Calculated properties

DFT-r2SCAN run on MgBa2B2S6 [C2/m, monoclinic] finished: orientationally averaged static dielectric constant ε(0) = 12.8, mean polar optical phonon energy = 31 meV, mean phonon frequency = 34 meV
DFT-r2SCAN run on ordered In0.75Al0.25As [P-43m, cubic] finished: orientationally averaged static dielectric constant ε(0) = 13.6, mean polar optical phonon energy = 30 meV, mean phonon frequency = 21 meV